Simulation summary

Crystal; Case; Theory; Remark; Result
Si0.5Ge0.5/Si(111) heterojunction with In on an interfacial Ge or Si site; 2D concentration of 1.95×10¹⁴ atoms per cm²; DFT-HSE06; the alloy is an ordered stand-in; "total energy with the impurity replacing Si in the interior of Si minus that with it at the main interface site 0.28 eV; energy difference ΔE (Ge site in the 2nd Si0.5Ge0.5 atomic plane minus main interfacial site) 0.05 eV; energy difference ΔE (Si site in the 2nd Si0.5Ge0.5 atomic plane minus main interfacial site) 0.00 eV; E(Si site, bulk Si0.5Ge0.5) − E(main interface site) -0.02 eV"
substitutional B on Ge or Si sites at the Ge/Si(001) interface; 2D concentration of 1.69×10¹⁴ atoms per cm²; DFT-r2SCAN; -; "site energy when replacing a host atom in the second germanium atomic layer, with the main interface site taken as zero 0.04 eV; total energy with the impurity replacing Ge in the interior of Ge minus that with it at the main interface site -0.11 eV"